Calculated properties

Calculations on VNi3Pt12 (P4/mmm) with DFT (r2SCAN) yield a states at Fermi level with spin-orbit coupling of 1.21 per eV per atom and a cohesive energy with spin-orbit coupling of 5.20 eV/atom.

With DFT (r2SCAN), we obtain for La5Mg4Sn (P4/mmm) a states at Fermi level with spin-orbit coupling of 0.86 per eV per atom.

With DFT (r2SCAN), we obtain for PtPd$_{3}$Mn$_{2}$ (Cmmm) a states at Fermi level with spin-orbit coupling of 0.37 per eV per atom.

Calculations on SnNi$_{4}$Ca (F-43m) with DFT (r2SCAN) yield a states at Fermi level with spin-orbit coupling of 0.81 per eV per atom.

With DFT (r2SCAN), we obtain for TaTi$_{2}$P (Cmcm) a states at Fermi level with spin-orbit coupling of 0.62 per eV per atom and a cohesive energy with spin-orbit coupling of 5.90 eV/atom.

Calculations on IrCoGe (Pnma) with DFT (r2SCAN) yield a states at Fermi level with spin-orbit coupling of 0.51 per eV per atom.

With DFT (r2SCAN), we obtain for Pd2AgBi (P4/mmm) a states at Fermi level with spin-orbit coupling of 0.33 per eV per atom.

With DFT (r2SCAN), we obtain for Sn$_{2}$PdMg (Cmcm) a states at Fermi level with spin-orbit coupling of 0.33 per eV per atom.

Calculations on Au$_{5}$MgBa$_{12}$ (Immm) with DFT (r2SCAN) yield a states at Fermi level with spin-orbit coupling of 0.88 per eV per atom.

With DFT (r2SCAN), we obtain for AuRhNiZr (Pmmm) a states at Fermi level with spin-orbit coupling of 0.14 per eV per atom.

Calculations on Ru$_{5}$Hf$_{2}$GeB$_{2}$ (P4/mbm) with DFT (r2SCAN) yield a states at Fermi level with spin-orbit coupling of 0.36 per eV per atom.

With DFT (r2SCAN), we obtain for Mg2IrGa3 (R-3m) a states at Fermi level with spin-orbit coupling of 0.34 per eV per atom.